Formula  Symmetry  Functional  Remark  Result
orthorhombic CeErTe3  Cmcm, no. 63  r²SCAN+rVV10 shifted to the HSE06 gap  4f levels left out  calculated onset above band gap 0.73 eV; onset of direct absorption at 10 per μm 2.24 eV; direct absorption at 589 nm 6.9 per μm; efficiency of an ideal solar cell 0.5 μm thick by direct absorption 7.6 %
rhombohedral Rb3YCl6  R-3, no. 148  DFT-LDA  -  calculated smallest direct gap 5.034 eV
La2MgGa4Al3  P-4m2  r2SCAN meta-GGA  -  permittivity at 633 nm (ε1) 2.3; permittivity at 633 nm (ε2) 30
hexagonal Y2O2Se  P63/mmc, no. 194  HSE06 hybrid DFT  -  calculated least direct gap 3.20 eV; calculated band gap with spin-orbit coupling 2.95 eV; calculated least direct gap with spin-orbit coupling 3.05 eV